## triclinic C26H18Br2Cl2CuN4O6S2 (No. 2)
r2SCAN+rVV10 results
principal EFG component V_zz at the Cl site: 36.1 ×10²¹ V/m²
(V_xx − V_yy)/V_zz at the Cl site: 0.07
magnitude of the Cl quadrupole coupling constant: 71.3 MHz
highest Cl NQR frequency: 35.7 MHz

## trigonal Ni2IrZn6 (No. 164)
r2SCAN results
principal EFG component V_zz at the Ni site: 0.49 ×10²¹ V/m²
(V_xx − V_yy)/V_zz at the Ni site: 0.00
magnitude of the Ni quadrupole coupling constant: 1.92 MHz
highest Ni NQR frequency: 0.959 MHz